Calculated properties

| formula | space group | functional | result |
|---|---|---|---|
| tetragonal CeSbSe | No. 129 | DFT (r2SCAN) | unit cell volume 164.7 Å³; number of formula units Z 2 |
| Bi2Ge2S5 | P-3m1 | DFT (PBE) | unit cell volume 229.6 Å³; number of formula units Z 1; volume per atom 25.51 Å³ |
| AgI | Cmme | r2SCAN+D3(BJ) | cell volume V 279.0 Å³; number of formula units Z 4; volume per atom 34.88 Å³ |
| tetragonal Zr2Ir | No. 139 | DFT (PBE) | volume of the unit cell (Z = 2) 116.7 Å³ |
| MnFe6Ge | P-6m2 | DFT (r2SCAN) | volume of the unit cell (8 atoms) 97.20 Å³ |
| MgBe3Ge4P8 | C2 | PET-OMat-S (machine-learned potential) | cell volume (32 atoms) 605.7 Å³; volume per atom 18.93 Å³ |
| monoclinic CuSnBr3 | No. 12 | r2SCAN+rVV10 | unit-cell volume (20 atoms) 564.6 Å³ |
| rhombohedral Hf2Ti2VN5 | No. 160 | SevenNet-0 (machine-learned potential) | unit cell volume (hexagonal axes) 311.0 Å³; number of atoms in the cell 30; volume per atom 10.37 Å³ |
| triclinic C8H14O6Te2 | No. 2 | HSE06+D3 | unit cell volume (Z = 1) 288.1 Å³ |
| monoclinic aluminum(III) oxide (Al2O3) | No. 12 | r2SCAN+U | conventional cell volume 182.4 Å³; number of formula units Z 4 |
| CsPuTeO6 | Imma | DFT (r2SCAN) | cell volume V (36 atoms) 616.0 Å³; volume per atom 17.11 Å³ |
| rhombohedral In3GaN2As2 | No. 160 | DFT (PBE) | unit cell volume (hexagonal axes) 1008 Å³; number of formula units Z 6 |
| cubic Li3Cu | No. 221 | DFT (r2SCAN) | cell volume (4 atoms) 60.49 Å³ |
| Y4CoGa3 | Pmm2 | DFT (r2SCAN) | cell volume V 185.1 Å³; number of atoms in the cell 8 |
| NbTa2Al6 | C222 | DFT (PBEsol) | unit cell volume (Z = 2) 297.3 Å³ |
| trigonal CaMgSnF6 | No. 149 | DFT (r2SCAN) | unit-cell volume (Z = 1) 135.1 Å³ |
| tetragonal YRhP | No. 109 | PET-OMat-S (machine-learned potential) | cell volume V 225.2 Å³; number of formula units Z 4 |
| stannite Cu2HgSiTe4 | I-42m | DFT (PBE) | volume of the conventional unit cell (16 atoms) 464.1 Å³ |
| monoclinic Mo4S3Te5 | No. 6 | PBE+D3(BJ) | unit cell volume (12 atoms) 259.7 Å³; volume per atom 21.64 Å³ |
| monoclinic Zr2Si2SO7 | No. 8 | SCAN | unit cell volume (Z = 2) 295.9 Å³ |
| orthorhombic Mg7ZnO8 | No. 65 | rigid-ion Morse (force field) | cell volume 303.0 Å³; number of formula units Z 2 |
| triclinic Ba2AgC | No. 2 | DFT (r2SCAN) | unit-cell volume 2846 Å³; number of formula units Z 20 |
| BaAs2Bi | C2/m | DFT (LDA) | volume of the conventional unit cell 474.4 Å³; number of formula units Z 4 |
| tetragonal Y12TlSn3 | No. 123 | SevenNet-0 (machine-learned potential) | unit-cell volume 458.7 Å³; number of atoms in the cell 16 |
| orthorhombic La2InPbSi2 | No. 44 | MACE-MPA-0 (machine-learned potential) | cell volume V (Z = 2) 327.3 Å³ |
| orthorhombic carbon dioxide (CO2) | No. 60 | r2SCAN+D3(BJ)-ATM | unit cell volume (12 atoms) 172.5 Å³ |
| monoclinic CdSnSTe | No. 11 | PET-OMAD-S (machine-learned potential) | volume of the conventional unit cell (8 atoms) 201.5 Å³; volume per atom 25.19 Å³ |
| rhombohedral LiCu | No. 166 | DFT (PBE) | volume of the conventional unit cell (hexagonal axes) 78.07 Å³; number of formula units Z 3 |
| tetragonal NiRhSi | No. 129 | DFT (r2SCAN) | unit cell volume 72.36 Å³; number of atoms in the cell 6; volume per atom 12.06 Å³ |
| cubic K2MgZrO4 | No. 216 | DFT (PBE) | unit cell volume (Z = 4) 716.9 Å³ |
| delafossite PtCoO2 | - | DFT (LDA) | unit-cell volume (hexagonal axes) 117.9 Å³; number of atoms in the cell 12 |
| tetragonal Rb2BeO2 | No. 139 | MACE-MPA-0 (machine-learned potential) | volume of the conventional unit cell (10 atoms) 220.1 Å³; volume per atom 22.01 Å³ |